| Crystal | Symmetry | Theory | Largest spin moment within a sphere [μB] |
|---|---|---|---|
| KPbCo2Br8 | R-3, rhombohedral | r2SCAN+U+rVV10 | 2.58 |